First-principles data

Sc2Mn3Si (space group P6_3/mmc, hexagonal) by DFT (r2SCAN) → avg. Bader vol. (Sc) 11.7 Å^3, avg. Bader vol. (Mn) 17.2 Å^3, avg. Bader vol. (Si) 21.5 Å^3
TmLuCu2O2Se2 (space group P4mm) by DFT (r2SCAN) → volume per atom 16 Å^3/atom
SrRh2(SeO3)4 (space group P2/m, monoclinic) by r2SCAN+SOC → undoped Seebeck coefficient α at 900 K (scattering rate ∝ DOS) -31 μV/K
Pd3Se2 (space group Cmcm, orthorhombic) by DFT (r2SCAN) → width of the hyperbolic region 0.00 eV, average interband dielectric loss factor ε″ over the 800–2500 nm band 42
Ca5Pb9MnSi9O33 (space group P-6, hexagonal) by r2SCAN+U → average Ca Bader charge 1.64 e, average Pb Bader charge 1.38 e, average Mn Bader charge 1.58 e, average Si Bader charge 3.30 e, average O Bader charge -1.57 e
Sr4AgAu (space group P4/mmm, tetragonal) by DFT (r2SCAN) → resistivity–mean free path product along the worst axis 26.8 ×10⁻¹⁶ Ω m²
Sr2V3O9 (space group P2_1/c, monoclinic) by r2SCAN+U → elastic modulus c44 23.1 GPa, elastic modulus c55 46.0 GPa, elastic modulus c66 39.5 GPa, elastic modulus c15 35.0 GPa, elastic modulus c25 -4.7 GPa, elastic modulus c35 8.5 GPa
LaCu2Au10 (space group Fmmm, orthorhombic) by DFT (r2SCAN) → nearest-neighbour bond length d(Cu–Au) 2.65 angstrom, Au–Au nearest-neighbor distance 2.72 angstrom, nearest-neighbour bond length d(La–Au) 3.19 angstrom
CuTiPSe5 (space group P-1, triclinic), N_Se defect, 2i, frac. coords. 0.06 0.23 0.53, growth conditions minimizing the defect's E_form by r2SCAN+rVV10 with HSE06 band edges (remark: further charges may be stable) → formation energy with the Fermi level at midgap 1.68 eV
BaMgPt (space group P4/nmm, tetragonal) by DFT (r2SCAN) → g(EF) 0.28 per eV per atom
La3PAs2 (space group Immm), (100) surface, 8.6 Å film by hybrid DFT (HSE06) (remark: doubtful: this k-mesh is coarse for a metal) → surface electron affinity χ 3.1 eV
BaTeO3 (space group Pnma, orthorhombic) by DFT (r2SCAN) → a-axis electron effective mass 1.5 m0, electron effective mass along b 1.6 m0, me*[001] 5.1 m0
MgIr2Al3 (space group Cmmm, orthorhombic) by DFT (r2SCAN) → avg. Bader vol. (Mg) 6.9 Å^3, avg. Bader vol. (Ir) 37.5 Å^3, avg. Bader vol. (Al) 7.8 Å^3
RbSrSiO3(OH) (space group P2_1, monoclinic) by DFT (r2SCAN) → number of 2p electrons per oxygen atom in filled states 5.2, occupied O 2p band center relative to the valence band maximum -2.02 eV
CsRbGeCl4 (space group I4mm, tetragonal), uniaxial strain ε = +2% along [110] by hybrid DFT (HSE06) → volume per atom 34 Å^3/atom
FeCo2Pt (space group I4/mmm) by DFT (r2SCAN) → σ_abs/V for a small spherical nanoparticle in water at λ = 400–700 nm 13 μm²/μm³, σ_abs/V for a small spherical nanoparticle in water at λ = 700–1350 nm 3.9 μm²/μm³
Tm3Os (space group Pnma), (100) surface, ending in 2 Tm over Os by DFT (r2SCAN) → work function 2.9 eV
Tl2HgBr4 (space group C2/m, monoclinic) by r2SCAN+rVV10 → average Tl Bader charge 0.69 e, average Hg Bader charge 0.75 e, average Br Bader charge -0.53 e
Rb3WCl7 (space group P4/mbm) by r2SCAN+U+rVV10 → nearest-neighbour bond length d(W–Cl) 2.37 angstrom, nearest-neighbour bond length d(Rb–Cl) 3.29 angstrom
C6H6CdN10O2S (space group P-1, triclinic) by r2SCAN+rVV10 → elastic modulus c24 -0.9 GPa, elastic modulus c25 -2.6 GPa, elastic modulus c26 -1.5 GPa, elastic modulus c34 1.0 GPa, elastic modulus c35 -0.8 GPa, elastic modulus c36 -3.2 GPa
Cs2B12Br12 (space group R-3) by r2SCAN+rVV10 → elastic modulus c15 -0.8 GPa
Na4Sn3S8 (space group C2/c, monoclinic) by r2SCAN+rVV10 → calculated Eg^dir 2.24 eV
MgZrSn (space group P4/nmm, tetragonal) by DFT (r2SCAN) → real part of the relative permittivity at 633 nm 5.0, optical dielectric constant (imaginary part, 633 nm) 22
Cs11Tl6Cl29 (space group C2/m, monoclinic) by r2SCAN+rVV10 → mh* (∥ b) 1.8 m0, mh* (∥ c) 6.5 m0